DFT results

Q: What does DFT (r2SCAN) give for monoclinic Er(SO₄)(OH) [P2₁/c, No. 14]?
A: The volume of the unit cell is 689.3 Å³ and the number of formula units Z is 8.

Task: estimate the DFT (r2SCAN) result for orthorhombic FeCo₃Ni₁₂ [Amm2, No. 38].
Answer: volume of the unit cell (32 atoms) 340.9 Å³ and volume per atom 10.65 Å³

Task: estimate the DFT (r2SCAN) result for orthorhombic MnNi₅Pt₂ [Pbam, No. 55].
Answer: unit cell volume 196.3 Å³ and number of atoms in the cell 16

Q: What does DFT-PBE give for cubic sodium selenoantimonate?
A: The cell volume is 433.2 Å³ and the number of atoms in the cell is 16.

Task: estimate the PBE+D3(BJ) result for monoclinic Cd₃HgS₄ [Pm, No. 6].
Answer: cell volume 203.0 Å³, number of formula units Z 1 and volume per atom 25.38 Å³

Q: What does DFT (r2SCAN) give for rhombohedral Cd₄TeS₃ [R3m, No. 160]?
A: The unit cell volume (hexagonal axes) is 663.1 Å³, the number of atoms in the cell is 24 and the volume per atom is 27.63 Å³.

Q: What does r²SCAN+rVV10 give for Mo7Se20 [P3]?
A: The conventional cell volume (27 atoms) is 685.5 Å³ and the volume per atom is 25.39 Å³.

Task: estimate the DFT (r2SCAN) result for hexagonal Hf₉Ir₃AlSi [P6₃/mmc, No. 194].
Answer: volume of the unit cell (28 atoms) 531.2 Å³